According to r2SCAN+D3(BJ), PdNb2Te6 (space group C2/m, monoclinic) has a conventional cell volume (18 atoms) of 487.6 Å³.

At the LDA level, Cd3HgS3Se (space group P4/mmm) shows a conventional cell volume of 159.9 Å³ and a number of atoms in the cell of 8.

At the r2SCAN level, Y4Ag3Au (space group P4/mmm, tetragonal) shows a conventional cell volume (8 atoms) of 189.0 Å³.

At the r2SCAN+D4 level, CdAt2 (space group P42/nmc, tetragonal) shows a conventional cell volume (Z = 2) of 267.1 Å³.

At the r2SCAN+rVV10 level, yttrium hypocarbide electride (space group R-3m, rhombohedral) shows a conventional cell volume (hexagonal axes) of 206.5 Å³ and a number of formula units Z of 3.

At the r2SCAN level, In7Si2 (space group R-3m, rhombohedral) shows a conventional cell volume (hexagonal axes, 27 atoms) of 724.7 Å³.

According to PBEsol, Cd2BeSSe2 (space group P3m1) has a conventional cell volume (Z = 1) of 138.3 Å³ and a volume per atom of 23.05 Å³.

According to PBEsol, ordered Sc2S0.5Te2.5 (space group C2/m, monoclinic) has a conventional cell volume of 525.4 Å³ and a number of atoms in the cell of 20.

According to HSE06, Be2PN3 (space group Cmc21, orthorhombic) has a conventional cell volume (24 atoms) of 186.0 Å³ and a volume per atom of 7.750 Å³.

According to r2SCAN, Ag10InSn (space group C2/m, monoclinic) has a conventional cell volume (Z = 2) of 435.4 Å³.

According to PBEsol, TiTaAl2 (space group P4/mmm, tetragonal) has a conventional cell volume (Z = 1) of 64.02 Å³ and a volume per atom of 16.01 Å³.

According to mBEEF, Co2RhNi2Al5 (space group P4mm, tetragonal) (remark: doubtful) has a conventional cell volume of 118.1 Å³ and a number of formula units Z of 1.

According to r2SCAN, Ag2Zn(CO3)2 (space group R-3, rhombohedral) has a conventional cell volume (hexagonal axes, Z = 3) of 366.0 Å³.

At the HSE06 level, PtPd6Ag (space group Fm-3m, cubic) shows a conventional cell volume of 485.9 Å³ and a number of atoms in the cell of 32.

According to PBEsol, Ta3NbO10 (space group Pm) has a conventional cell volume of 193.3 Å³, a number of formula units Z of 1 and a volume per atom of 13.81 Å³.

According to PBEsol, ZrSiO4 (zirconium(IV) silicate) (space group P2, monoclinic) has a conventional cell volume (18 atoms) of 303.7 Å³.